crystal; space group; system; functional; remark; result
MgAl2SnO6; R3, #146; under biaxial strain of +1.5% in the (0001) plane, other dimensions fixed; DFT (PBEsol); -; "lowest optical phonon at the zone centre (negative if imaginary) 208.4 cm⁻¹; mean electronic relative permittivity 3.777; long-wavelength refractive index (mean over directions) 1.944; birefringence (extraordinary less ordinary index) -0.051"
SrCaSi; P42/mmc, #131; -; SevenNet-0 (machine-learned potential); -; lowest optical phonon at the zone centre (negative if imaginary) 57.67 cm⁻¹
indium phosphate (InPO4); F-43m, #216; -; B3LYP; -; lowest optical phonon at the zone centre (negative if imaginary) -113.9 cm⁻¹
CdZn4SeTe4; R3m; -; DFT (r2SCAN); -; lowest optical phonon at the zone centre (negative if imaginary) 26.41 cm⁻¹
NaLi2KI4; I-42m; -; DFT (PBEsol); -; "lowest optical phonon at the zone centre (negative if imaginary) 32.08 cm⁻¹; mean electronic relative permittivity 2.834; long-wavelength refractive index (mean over directions) 1.683; birefringence (extraordinary less ordinary index) -0.017"
Rh3Sb; P63/mmc, #194; -; SevenNet-0 (machine-learned potential); -; lowest optical phonon at the zone centre (negative if imaginary) -60.79 cm⁻¹
ZrAgAu4; F-43m, #216; using the ZrAgCu4 cell parameters; DFT (r2SCAN); -; lowest optical phonon at the zone centre (negative if imaginary) -78.33 cm⁻¹
AsAt3; R-3, #148; -; PET-MAD-S 1.6+D3(BJ) (machine-learned potential); -; lowest optical phonon at the zone centre (negative if imaginary) 26.99 cm⁻¹
Ga6N2P3As; P3m1; +3% biaxial strain in the (0001) plane, other dimensions held; MACE-MPA-0 (machine-learned potential); -; lowest optical phonon at the zone centre (negative if imaginary) 41.84 cm⁻¹
Cd2GeSiAs4; I-4, #82; at 3 GPa; DFT (r2SCAN); -; lowest optical phonon at the zone centre (negative if imaginary) 43.64 cm⁻¹
wurtzite indium antimonide; -; uniaxial [0001] strain of +0.75%; PET-OMat-S (machine-learned potential); -; lowest optical phonon at the zone centre (negative if imaginary) 30.99 cm⁻¹
ordered W0.5Mo0.5S2; P-6m2, #187; uniaxial [11-20] strain of -1%; PET-OMAD-S+D3(BJ) (machine-learned potential); -; lowest optical phonon at the zone centre (negative if imaginary) 36.40 cm⁻¹
Sr2Cu2Ga; Immm, #71; -; DFT (PBEsol); -; lowest optical phonon at the zone centre (negative if imaginary) 88.69 cm⁻¹
bixbyite yttrium oxide; -; -; DFT (r2SCAN); -; lowest optical phonon at the zone centre (negative if imaginary) 110.5 cm⁻¹
beta-V2O5; P21/m; +1.2% biaxial strain in the (001) plane; PET-OMAD-S+D3(BJ) (machine-learned potential); -; lowest optical phonon at the zone centre (negative if imaginary) 93.54 cm⁻¹
ordered CdS0.5Se0.5; I41/amd, #141; under biaxial strain of +1.5% in the (001) plane, other dimensions fixed; DFT (r2SCAN); -; lowest optical phonon at the zone centre (negative if imaginary) 40.25 cm⁻¹
WCu3; Pm-3m, #221; using the WRu3 cell parameters; DFT (r2SCAN); -; lowest optical phonon at the zone centre (negative if imaginary) 92.89 cm⁻¹
calcium peroxide (CaO2); Immm, #71; -; HISS; -; lowest optical phonon at the zone centre (negative if imaginary) 244.6 cm⁻¹
KHgF; P4/nmm, #129; -; DFT (r2SCAN); -; lowest optical phonon at the zone centre (negative if imaginary) 18.36 cm⁻¹
Cd2Hg3S2Te3; R3m, #160; -; DFT (r2SCAN); -; lowest optical phonon at the zone centre (negative if imaginary) 15.13 cm⁻¹
SrHfAu2; P4/mmm, #123; -; optB86b-vdW; -; lowest optical phonon at the zone centre (negative if imaginary) 64.94 cm⁻¹
VCuNi; P-6m2, #187; using the VPtNi cell parameters; hybrid DFT (HSE06); doubtful: the cells may be in different spin or electronic states, so their differences needn't come from the stated change; lowest optical phonon at the zone centre (negative if imaginary) -228.7 cm⁻¹
Ga4BAs5; R3m; -; GFN1-xTB (tight binding); -; lowest optical phonon at the zone centre (negative if imaginary) 36.03 cm⁻¹
BaPdSb2; Cmcm, #63; -; DFT (PBEsol); -; lowest optical phonon at the zone centre (negative if imaginary) 41.69 cm⁻¹
CdCuOS; P4/nmm; +1.5% biaxial strain in the (100) plane; SevenNet-0 (machine-learned potential); -; lowest optical phonon at the zone centre (negative if imaginary) 35.69 cm⁻¹
Zr4CN3; R-3m, #166; at 6 GPa; PET-MAD-S 1.6 (machine-learned potential); -; lowest optical phonon at the zone centre (negative if imaginary) 121.7 cm⁻¹
titanium diselenide (TiSe2); Fd-3m, #227; using the TiS2 cell parameters; hybrid DFT (HSE06); -; lowest optical phonon at the zone centre (negative if imaginary) 69.73 cm⁻¹
In4PbS3; I4/mmm, #139; -; PET-MAD-S 1.6 (machine-learned potential); -; lowest optical phonon at the zone centre (negative if imaginary) -65.32 cm⁻¹
HgP2; I4122, #98; -; PET-OMAD-S (machine-learned potential); -; lowest optical phonon at the zone centre (negative if imaginary) 37.29 cm⁻¹
WPt3; P63/mmc, #194; -; PET-OMat-S (machine-learned potential); -; lowest optical phonon at the zone centre (negative if imaginary) 46.23 cm⁻¹
TlGeI3; R-3, #148; using the TlSnI3 cell parameters; HISS; -; lowest optical phonon at the zone centre (negative if imaginary) 14.31 cm⁻¹
MgZnSi; F-43m; -; PET-OMAD-S (machine-learned potential); -; lowest optical phonon at the zone centre (negative if imaginary) 245.4 cm⁻¹